Calculated properties

I_{Te} in pyrite-type ruthenium ditelluride was studied in r2SCAN with HSE06 band edges, where its (+1/0) defect level above the top of the valence band equals 0.73 eV and its (+1/0) defect level below the bottom of the conduction band equals 0.01 eV. Within r2SCAN+rVV10 with HSE06 band edges, Zr on Dy's site in NaDySe2 (R-3m) (remark: further charges may be stable; 4f levels left out) is found to have a (+1/0) defect level above the top of the valence band of 1.92 eV and a (+1/0) defect level below the bottom of the conduction band of 0.70 eV.